- monoclinic Cl6MgV2 (C2/m): optPBE-vdW (remark: not the ground state; doubtful) direction-averaged hole mass mh (harmonic mean) 5.814 m₀
- orthorhombic Ag2Bi2F4SSe (Amm2): r2SCAN (remark: doubtful) direction-averaged hole mass mh (harmonic mean) 1.511 m₀